DFT results

Fe10OF19 (P1) | r2SCAN+U shifted to the HSE06 gap | refractive index at 589 nm for light polarized at 39° to a 1.60 | refractive index n for 589 nm light polarised at 36° to the c axis 1.62 | refractive index at 589 nm in a direction 40° from the b axis 1.71
Sc2ZrC2 (R-3m) | r2SCAN+rVV10 | magnetic moment 0.0 Bohr magnetons per atom
MgZnMo2N4 (Pm) | DFT-r2SCAN | enthalpy of formation -0.7 eV per atom
Ba2Ge4Te3Se7 (F-43m) | r2SCAN+rVV10 | enthalpy of formation -0.8 eV per atom
NiGa2O4 (Cm) | DFT-HSE06 | maximum absolute local magnetic moment on Ni (atomic-sphere integration) 1.70 μ_B
chalcopyrite In0.5Al0.5As (I-42d) | r2SCAN+rVV10 | arsenic 4p occupation number per atom 3.8 | As 4p-band center vs. VBM (occupied states) -2.54 eV
BaSrZr2O6 (Imm2) | DFT-HSE06 (remark: without LO-TO splitting) | highest Γ-point phonon frequency 805 cm^-1
CrPd5S (P4/mmm) | DFT-r2SCAN | shear modulus of elasticity 47.0 GPa | Young's modulus 128 GPa | Poisson's ratio 0.36 | density 9.63 g/cm³ | B 157 GPa | elastic anisotropy index Aᵁ 0.46
Ba2MnO4 (Pnma) | r2SCAN+U | average Bader charge of Ba 1.59 e | average Bader charge of Mn 1.80 e | average Bader charge of O -1.24 e
KGdHgTe3 (Cmcm) | r2SCAN+rVV10 | shortest Hg–Te bond length 2.79 Å | shortest Gd–Te bond length 3.13 Å | shortest K–Te bond length 3.56 Å
InAtBr (Cm) | r2SCAN shifted to the HSE06 gap + spin-orbit coupling | long-wavelength refractive index 2.32 | clamped-ion dielectric permittivity ε(∞) 5.37 | refractive index at a wavelength of 589 nm 2.60 | zero-frequency electronic birefringence Δn(0) 0.418 | Δn at 589 nm 0.691 | direct absorption edge (α = 1 μm⁻¹) 2.68 eV
La3YFe4O12 (Pm) | r2SCAN+U and HSE06 (remark: signs depend on the cell's orientation) | piezoelectric constant d11 -2.3 pC/N | piezoelectric constant d12 0.2 pC/N | piezoelectric constant d13 1.8 pC/N | piezoelectric constant d15 0.2 pC/N | piezoelectric constant d24 -1.9 pC/N | piezoelectric constant d26 -2.3 pC/N
Cmc21 Mg2PN3(100) on Cmc21 Zn2PN3(100) | r2SCAN+rVV10 with HSE06 band edges | band offset VBM(Mg2PN3) − VBM(Zn2PN3) -0.215 eV | band offset CBM(Mg2PN3) − CBM(Zn2PN3) 0.723 eV
Sr4Hf3TiO11 (Pm) | DFT-PBEsol | cell volume per atom 14 Å^3/atom
Ag2SnSiTe4 (Fmm2) | r2SCAN + spin-orbit coupling (remark: The undoped crystal's own electrons and holes change the coefficient by 10 μV/K or more up to 10¹⁸ per cm³ at 600 K and up to 10¹⁹ at 900 K, and the second set's often at heavier doping and lower temperature too. Those values, of which some even have their sign reversed, hang on the gap, and on giving electrons and holes the same relaxation time. r2SCAN usually makes a gap too narrow. HSE06 gives these bands a gap of 0.70 eV) | intrinsic carrier density at 300 K 2.1e+15 per cm³ | intrinsic carrier density at 600 K 4.4e+17 per cm³ | intrinsic carrier density at 900 K 4.1e+18 per cm³
Sc2ZnAl3 (P63/mmc), (10-10) surface, 4.6 Å film | DFT-r2SCAN (remark: doubtful) | DOS within ~0.2 eV of E_F 0.897 states/eV per atom
ordered InAs0.5P0.5 (P-4m2), As-site O | r2SCAN+rVV10 with HSE06 band edges | E(1+/0) - E_VBM 0.83 eV | E_CBM - E(1+/0) 0.05 eV
NaCaAlSi2O7 (P21) | DFT-HSE06 | theoretical smallest direct gap 6.74 eV | bandgap calculated with spin–orbit coupling (SOC) 6.49 eV
Ni(SO4)2 (R3) | r2SCAN+U | convex hull distance ΔE_hull 167 meV atom⁻¹ | density 2.74 g/cm³
Mg6RhGa12 (R-3) | DFT-r2SCAN | cell volume per atom 18 Å^3/atom
P63/mmc Ti2AlN(10-10) on F-43m cadmium selenide (110) | r2SCAN+rVV10 (remark: this method failed a lab check: work of separation) | work of separation W_sep 0.97 J m⁻²
AlIn2Se3 (P1), isolated sheet, 1 layer | MACE-MPA-0+D3(BJ) (machine-learned potential) | cleavage energy E_cl 0.2 J m⁻²
polar orthorhombic zirconium(IV) oxide, Zr-site Mo | r2SCAN with HSE06 band edges | E(2+/1+) - E_VBM 2.49 eV | E_CBM - E(2+/1+) 3.01 eV | E(1+/0) - E_VBM 2.73 eV | E_CBM - E(1+/0) 2.76 eV | E(0/1-) - E_VBM 3.94 eV | E_CBM - E(0/1-) 1.55 eV
YScNiIr (F-43m) | DFT-r2SCAN | intensity reflection coefficient at 450 nm 35 % | intensity reflection coefficient at 550 nm 37 % | intensity reflection coefficient at 633 nm 51 % | intensity reflection coefficient at 650 nm 53 %
Bi2TeS2 (R3m) | AMSET without the carriers' screening of phonons (r2SCAN's bands fitted to HSE06's, with spin-orbit coupling) | AMSET-calculated electron mobility μ_e at 300 K 176 cm² V⁻¹ s⁻¹ | (S²σ)_max (n-type, T = 300 K, AMSET) 2.7 μW/(cm K²) | AMSET thermopower at n = 10¹⁹ cm⁻³ and T = 300 K -122 μV/K | peak n-type ZT at 300 K with an assumed lattice thermal conductivity 0.07 | μ_e (AMSET, 300 K, second-best axis) 225 cm² V⁻¹ s⁻¹ | polar optical phonon scattering rate of electrons in the pure crystal at 300 K 41.7 per ps
Y4CoGa (C2/c) | DFT-r2SCAN | gallium 4p occupation number per atom 2.6 | centroid of the occupied Ga 4p PDOS (E_F = 0) -1.51 eV
Ba2SrSeO6 (Fm-3m) | r2SCAN shifted to the HSE06 gap | direct absorption edge (α = 10 μm⁻¹) 5.94 eV | optical absorption coefficient for vertical transitions at a wavelength of 589 nm 0.00 per μm | limiting efficiency of a 0.5-micrometre-thick solar cell based on the direct absorption spectrum 0.0 %
Sr2AlSiP (P21/m) | r2SCAN + spin-orbit coupling (remark: The undoped crystal's own electrons and holes change the coefficient by 10 μV/K or more up to 10¹⁸ per cm³ at 600 K and up to 10¹⁹ at 900 K, and the second set's often at heavier doping and lower temperature too. Those values hang on the gap, and on giving electrons and holes the same relaxation time. r2SCAN usually makes a gap too narrow. HSE06 gives these bands a gap of 0.73 eV) | undoped Seebeck coefficient along the third-best conducting direction at 600 K -45 μV/K | undoped Seebeck coefficient along the third-best conducting direction at 900 K -53 μV/K
ZrV2O7 (Pa-3), Re substituting for Zr, 1 in 4 | SCAN+rVV10 (remark: doubtful: it includes the strain energy of another functional's geometry) | substitutional energy 7.6 eV
Li3Dy2HoSe6 (C2/m) | r2SCAN shifted to the HSE06 gap (remark: 4f levels left out) | theoretical optical absorption onset relative to E_g 1.16 eV | direct absorption edge (α = 10 μm⁻¹) 3.57 eV | optical absorption coefficient for vertical transitions at a wavelength of 589 nm 0.00 per μm | limiting efficiency of a 0.5-micrometre-thick solar cell based on the direct absorption spectrum 0.8 %
MgZnCoF6 (P-31c) | r2SCAN+U | vibrational free energy at 50 K 52 meV atom⁻¹ | vibrational free energy at 100 K 51 meV atom⁻¹ | vibrational free energy at 200 K 41 meV atom⁻¹ | vibrational free energy at 298 K 22 meV atom⁻¹ | vibrational free energy at 600 K -74 meV atom⁻¹ | vibrational free energy at 1000 K -258 meV atom⁻¹
Ca2CrN3 (P-1) | DFT-r2SCAN | enthalpy of formation -1.2 eV per atom